formula, symmetry, method, "volume dependence of the magnetic moment, ∂ln m/∂ln V", K [GPa]
Ni9Se8, Fm-3m, r2SCAN, 0.38, 89.8